Calculated properties

According to r2SCAN+rVV10, Cl6 Cs2 Cu1 Na1 (Fm-3m) has an energy above the convex hull of 12 meV/atom, an E_coh per atom of 3.13 eV/atom and a ρ_calc of 3.54 g cm⁻³.

According to r2SCAN + SOC, p-type transport in stannite Ag2CdSnS4 (remark: The undoped crystal's own electrons and holes change the coefficient by 10 μV/K or more up to 10¹⁸ per cm³ at 600 K and up to 10¹⁹ at 900 K, and the second set's often at heavier doping and lower temperature too. Those values, of which some even have their sign reversed, hang on the gap, and on giving electrons and holes the same relaxation time. r2SCAN usually makes a gap too narrow. HSE06 gives these bands a gap of 1.31 eV) has a 300 K Seebeck coefficient when doped to 1e+18 carriers per cubic centimeter of 552 μV/K, a 300 K Seebeck coefficient when doped to 1e+19 carriers per cubic centimeter of 357 μV/K, a 300 K Seebeck coefficient when doped to 1e+20 carriers per cubic centimeter of 182 μV/K and a 300 K Seebeck coefficient when doped to 1e+21 carriers per cubic centimeter of 74 μV/K.

According to DFT-r2SCAN, the vacancy–H complex (V_{Ti}–H_{i}) in anatase TiO2 (I41/amd) has a metastable E(2−/−) - E_VBM of 1.21 eV and a metastable E(3−/2−) - E_VBM of 0.37 eV.

According to DFT-r2SCAN, 6H-SiC (P63mc) (at 300 kelvin) has a median MFP of heat-carrying phonons of 640 nm, a median group velocity vg of the heat carriers of 7.1 km/s and a median relaxation time τ of the heat carriers of 87 ps.

According to r2SCAN+rVV10, P4 Sn3 (R-3m) has an orbital-resolved DOS at EF for Sn 5s (eV⁻¹ per Sn atom) of 0.12, an orbital-resolved DOS at EF for Sn 5p (eV⁻¹ per Sn atom) of 0.091 and an orbital-resolved DOS at EF for P 3p (eV⁻¹ per P atom) of 0.16.

At the r2SCAN+U level, Mn1 Ni2 O24 P6 Ti3 (R3) shows a number of electrons in occupied 3d states per Ni atom of 8.2, a Ni 3d-band center vs. VBM (occupied states) of -4.76 eV, a number of electrons in occupied 3d states per Mn atom of 5.2, a Mn 3d-band center vs. VBM (occupied states) of -1.74 eV, a number of electrons in occupied 3d states per Ti atom of 1.9 and a Ti 3d-band center vs. VBM (occupied states) of -5.96 eV.

According to r2SCAN+rVV10 with independent particles and G0W0's gap, at long wavelengths, Cl1 Re3 Se4 (P-1) (gap: G0W0, wavelength: 589, thickness: 500) has a long-wavelength refractive index (IPA) of 3.26 and a long-wavelength birefringence in the independent-particle approximation of 0.221.

At the DFT-r2SCAN level, Pb1 S2 Ta1 (P63/mmc) shows a number of electrons in occupied 6s states per Pb atom of 1.8, an occupied Pb 6s band centre relative to EF of -8.23 eV, a number of electrons in occupied 6p states per Pb atom of 2.0, a number of electrons in occupied 5d states per Ta atom of 4.0, a number of electrons in occupied 3p states per S atom of 4.5 and an occupied S 3p band centre relative to EF of -3.97 eV.

At the HISS level, Ba3Ta2O8 (R-3m) shows a calculated VBM–CBM gap of 6.85 eV.

According to r2SCAN with HSE06 band edges, La on the Sr site (La_{Sr}) in Ga1 Nb1 O6 Sr2 (I4/m) (remark: further charges may be stable) has a PL band width W(300 K) for hole capture by the 0 state of 0.65 eV.

According to DFT-r2SCAN, Ca3 Tl1 (Fm-3m) has a volume-normalised absorption cross-section of a small spherical particle in water over 400–700 nm of 23 μm²/μm³ and a volume-normalised absorption cross-section of a small spherical particle in water over 700–1350 nm of 4.4 μm²/μm³.

According to r2SCAN+rVV10, Cs4ZrO4 (P21/c) has an effective mass of holes at an angle of 3° to [10−1] of 5.4 mₑ, an effective mass of holes at an angle of 3° to [101] of 9.4 mₑ and a hole effective mass along b of 20 mₑ.

At the DFT-r2SCAN level, AuAsO3 (C2/m) shows an averaged Au self-IFC of 179 N/m, an averaged As self-IFC of 531 N/m and an averaged O self-IFC of 271 N/m.

At the r2SCAN+rVV10 shifted to the HSE06 gap level, Ag3 Nb1 S2 Se2 (Cmm2) shows a refractive index for 589 nm light polarised parallel to the a-axis of 2.68, a b-axis refractive index at 589 nm of 2.64 and a RI at 589 nm (along c) of 2.65.

According to r2SCAN shifted to the HSE06 gap, Li2 O4 Sr1 Zr1 (I-42m) has a refractive index n (λ → ∞) of 1.84, a high-frequency dielectric constant of 3.39, an index of refraction at 589 nm of 1.87, a long-wavelength birefringence of 0.034, a birefringence value (Δn) at λ = 589 nm of 0.036 and a νd of 44.

According to DFT-r2SCAN, ordered Ba0.5Ca0.5PtZn (P-3m1) has an elastic shear modulus of 23.8 GPa, a Young's modulus of 63.5 GPa, a Poisson's ratio ν of 0.34, a ρ_calc of 8.36 g cm⁻³, a bulk modulus −V(∂P/∂V) of 58.4 GPa and an elastic anisotropy (universal index) of 0.56.

According to DFT-r2SCAN, Ga4 Sn1 Zn1 (C2/m) has a Fermi-level density of states of 0.37 per eV per atom.

According to r2SCAN+rVV10 with HSE06 band edges, F on the Te site (F_{Te}) in Ag1 In1 Se1 Te1 (Cc) (at the defect's most favorable μ limit) has a formation energy (charge +1, Fermi level at VBM) of 0.86 eV, a formation energy (charge 0, Fermi level at VBM) of 1.78 eV and a formation energy (charge -1, Fermi level at VBM) of 2.71 eV.

According to DFT-r2SCAN, Ag2 In1 Mg1 (P63/mmc) has a volume-normalised absorption cross-section of a small spherical particle in water over 400–700 nm of 12 μm²/μm³ and a volume-normalised absorption cross-section of a small spherical particle in water over 700–1350 nm of 4.7 μm²/μm³.

According to r2SCAN+rVV10, a (100) slab of Hg1 Mg2 (Pnma) has a surface energy per unit area of 0.86 J/m2.

According to HSE06 + SOC, stannite CuZn2GaSe4 (I-42m) has an intrinsic S at 900 K of -685 μV/K.

At the DFT-r2SCAN level, Pd1 Rh3 Zn4 (I4/mmm) shows a number of electrons in occupied 4d states per Rh atom of 8.8, an occupied Rh 4d band centre relative to EF of -1.93 eV, a number of electrons in occupied 4d states per Pd atom of 9.5, an occupied Pd 4d band centre relative to EF of -3.02 eV, a number of electrons in occupied 3d states per Zn atom of 10 and an occupied Zn 3d band centre relative to EF of -6.83 eV.

According to DFT-r2SCAN, Ba1 Hg2 Tl2 (P42/mnm) has a volume-normalised absorption cross-section of a small spherical particle in water over 400–700 nm of 14 μm²/μm³ and a volume-normalised absorption cross-section of a small spherical particle in water over 700–1350 nm of 4.2 μm²/μm³.

At the r2SCAN+rVV10 with HSE06 band edges level, Br vacancy in PrOBr (P4/nmm) shows a zero-phonon energy for hole capture at a centre of charge 0 of 4.10 eV, a reorganization energy for hole capture by the q = 0 defect of 0.77 eV, an average vibrational quantum for hole capture by a center of charge 0 of 36 meV, a Huang–Rhys factor S (lower bound, hole capture, q = 0) of 21.4, a classical energy barrier for hole capture by multiphonon emission at charge 0 of 3.58 eV and a free-to-bound emission peak (radiative hole capture, initial q = 0) of 3.33 eV.

At the DFT-r2SCAN level, Au2 Mo1 Pd9 (P4/mmm) shows an elastic shear modulus of 55.8 GPa, a Young's modulus of 152 GPa, a Poisson's ratio ν of 0.36, a ρ_calc of 13.1 g cm⁻³, a bulk modulus −V(∂P/∂V) of 185 GPa and an elastic anisotropy (universal index) of 1.2.

According to DFT-HSE06, La2YInO6 (P21/c) has a high-frequency dielectric constant of 4.09, a refractive index of 2.02, a Δn of 0.048, a reflectivity below the band gap of 0.115 and a clamped-ion polarisability of 17.8 Å³ per formula unit.

According to r2SCAN+D3(BJ), Ag1 F2 (Immm) has a near-Fermi-level density of states (DOS, window half-width ≈ 0.2 eV) of 0.494 states/eV per atom and a Fermi velocity averaged over the Fermi surface of 2.272 10⁵ m/s.

According to r2SCAN+rVV10, C6H6AgLiN4 (P21/c) has an elastic tensor component C44 of 3.1 GPa, an elastic tensor component C55 of 6.5 GPa, an elastic tensor component C66 of 6.1 GPa, an elastic tensor component C15 of 3.8 GPa, an elastic tensor component C25 of 4.0 GPa and an elastic tensor component C35 of -2.1 GPa.

According to DFT (LDA), C (Fd-3m) (+1.2% uniaxial strain along [111]) has a total energy per atom referenced to zero strain of 2.387 meV/atom and a σ_uniaxial (tensile > 0) of 14.59 GPa.

According to DFT-r2SCAN, SmBO3 (P-1) (at 600 K) has a frequency at which the normalised accumulated lattice thermal conductivity for 100 nm crystallites reaches 50% of 65 1/cm and a frequency at which the normalised accumulated lattice thermal conductivity for 100 nm crystallites reaches 90% of 243 1/cm.

According to r2SCAN+rVV10, amorphous 77.2SiO2·16.9CaO·5.8Al2O3 (remark: a learned potential made the glass) has an ion-clamped dielectric constant of 2.33 and an ε(0) of 5.58.

According to DFT-PBEsol, Mo1 Ni1 Ru2 (P-6m2) (under 6 GPa pressure) has a volume of 13.0 Å³/atom.